crystal  symmetry  expt.  method  phonon contribution to the entropy (T = 50 K) [J/(mol K)]  phonon contribution to the entropy (T = 100 K) [J/(mol K)]  phonon contribution to the entropy (T = 200 K) [J/(mol K)]  phonon contribution to the entropy (T = 298 K) [J/(mol K)]  phonon contribution to the entropy (T = 600 K) [J/(mol K)]  phonon contribution to the entropy (T = 1000 K) [J/(mol K)]
rhenium(III) bromide (ReBr3)  R-3m  -  r2SCAN+rVV10  24.4  61.2  117.2  154.4  222.4  272.8
Ba2YMoO6  P-1  -  r2SCAN+U  24  80  182  259  416  540
Zn2Ge2As3P  C2  -  r2SCAN  26.4  81.6  180.0  250.4  384.0  484.0
C6H8N2  P21/c  -  r2SCAN+rVV10  19  51  106  152  280  418
orthorhombic germanium monoselenide (GeSe)  -  standard entropy = 78.2 J/(mol K) (298 K)  r2SCAN+rVV10  12.6  32.2  61.0  79.8  113.8  139.2
zirconium tritelluride (ZrTe3)  P21/m  -  r2SCAN+rVV10  26.4  70.4  130.4  168.4  237.2  288.0
CuAl5Te8 (copper aluminum telluride)  C2  -  r2SCAN+rVV10  87  210  393  519  753  930
Cr4AlB6  Cmmm  -  r2SCAN  1  15  73  133  282  410
Ca4TaN4 (calcium tantalum nitride)  P-1  -  r2SCAN  11.7  48.6  130.5  198.0  337.5  448.2
NiPtF6 (nickel platinum fluoride)  R-3  -  r2SCAN+U  12.8  46.4  118.4  176.8  300.8  398.4
EuCrO4  I41/amd  -  r2SCAN  11.4  39.6  93.0  134.4  223.2  295.8
GeSiS4  I-4  -  r2SCAN  15.0  47.4  107.4  154.8  249.6  324.0
Sr4N2HBr  R-3m  -  r2SCAN  25.6  83.2  175.2  241.6  371.2  470.4
Ba2PdZrO6  Fm-3m  -  r2SCAN  15  58  150  225  380  503
Zr3Ta2C5 (zirconium tantalum carbide)  R-3m  -  r2SCAN  9  44  118  184  332  453
Ag2HgGeTe3Se  Cm  -  r2SCAN+rVV10  96.0  188.0  309.6  385.6  523.2  624.8
AgScCr2O8 (silver scandium chromium oxide)  I-4m2  -  r2SCAN  23  78  181  263  437  581
Ba4OF6  P42/nmc  -  r2SCAN  38  121  262  360  544  683
KLiHfCl6 (potassium lithium hafnium chloride)  P-31c  -  r2SCAN+rVV10  60.3  137.7  257.4  338.4  489.6  603.0
Al(SO4)F  C2/c  -  r2SCAN  4.2  18.9  58.1  95.9  186.9  266.7
CaGa2S4  Cccm  -  r2SCAN  18.9  63.0  144.2  203.7  318.5  406.7
AgZnInF6 (silver zinc indium fluoride)  P-31c  -  r2SCAN  36.0  93.6  191.7  265.5  411.3  523.8
Mn3O2F4  P42/mnm  -  r2SCAN+U  9.9  45.0  125.1  191.7  332.1  442.8
rocksalt scandium antimonide (ScSb)  Fm-3m  -  r2SCAN+rVV10  7.4  24.4  51.8  70.2  104.2  129.4